DFT results

triclinic ordered In₀.₅Ga₁.₅O₃ (P1̄) by r²SCAN → gravimetric heat capacity (T = 300 K) 0.448 J g⁻¹ K⁻¹
Cu2BeGeS4 (I-42m) by r²SCAN → gravimetric heat capacity (T = 300 K) 0.519 J g⁻¹ K⁻¹
trigonal ordered Mg₀.₁₂₅Zn₀.₈₇₅O (P3m1) by r²SCAN → gravimetric heat capacity (T = 300 K) 0.521 J g⁻¹ K⁻¹
orthorhombic SrSi₂B₂O₈ (Pnma) by r²SCAN → gravimetric heat capacity (T = 300 K) 0.637 J g⁻¹ K⁻¹
β-Fe₂O₃ by r2SCAN+U → gravimetric heat capacity (T = 300 K) 0.612 J g⁻¹ K⁻¹
cooperite (PtS) by r²SCAN → gravimetric heat capacity (T = 300 K) 0.191 J g⁻¹ K⁻¹
Mg3ZnSe4 (P-43m) by r2SCAN+rVV10 → gravimetric heat capacity (T = 300 K) 0.408 J g⁻¹ K⁻¹
rhombohedral Y₆MoO₁₂ (R3̄) by r²SCAN → gravimetric heat capacity (T = 300 K) 0.464 J g⁻¹ K⁻¹